Simulation summary

r2SCAN+SOC run on Ir2FeCr (P4/mmm, No. 123) finished: magnetic anisotropy constant = -18.6 MJ/m³, magnetic anisotropy energy = -3.1 meV per magnetic atom
r2SCAN+SOC run on Al2Fe4C (I4_1/amd, No. 141) finished: magnetic anisotropy constant = -0.66 MJ/m³, magnetic anisotropy energy = -0.081 meV per magnetic atom, spin magnetisation = 0.28 T
r2SCAN+SOC run on CoLaAsO6 (C2, No. 5) finished: magnetic anisotropy constant = 0.28 MJ/m³, magnetic anisotropy energy = 0.19 meV per magnetic atom, spin magnetisation = 0.11 T
r2SCAN+SOC run on ZnNi5 (Pmmn, No. 59) finished: magnetic anisotropy constant = 0.31 MJ/m³, magnetic anisotropy energy = 0.026 meV per magnetic atom, magnetic anisotropy field = 1.7 T, magnetic hardness parameter = 1.35, bound on the energy product = 43 kJ/m³, spin magnetisation = 0.47 T
r2SCAN+SOC run on Co9Mn2Hf (R-3m, No. 166) finished: magnetic anisotropy constant = 2.27 MJ/m³, magnetic anisotropy energy = 0.19 meV per magnetic atom, magnetic anisotropy field = 3.3 T, magnetic hardness parameter = 0.97, bound on the energy product = 609 kJ/m³, spin magnetisation = 1.75 T
r2SCAN+SOC run on IrMn3Sc2 (P6_3/mmc, No. 194) finished: magnetic anisotropy constant = 6.26 MJ/m³, magnetic anisotropy energy = 1.3 meV per magnetic atom, magnetic anisotropy field = 54 T, magnetic hardness parameter = 9.66, bound on the energy product = 17 kJ/m³, spin magnetisation = 0.29 T
r2SCAN+SOC run on CoNiRh (Imm2) finished: magnetic anisotropy constant = 2.50 MJ/m³, magnetic anisotropy energy = 0.28 meV per magnetic atom, magnetic anisotropy field = 5.2 T, magnetic hardness parameter = 1.45, bound on the energy product = 296 kJ/m³, spin magnetisation = 1.22 T
r2SCAN+SOC run on Mo5Cr (Cmmm) finished: magnetic anisotropy constant = 0.019 MJ/m³, magnetic anisotropy energy = 0.011 meV per magnetic atom
r2SCAN+SOC run on Mn6ScCa2Si6 (I4/mmm, No. 139) finished: magnetic anisotropy constant = 0.40 MJ/m³, magnetic anisotropy energy = 0.10 meV per magnetic atom
r2SCAN+SOC run on Sr4Sb2N (I4/mmm, No. 139) finished: magnetic anisotropy constant = 0.11 MJ/m³, magnetic anisotropy energy = 0.15 meV per magnetic atom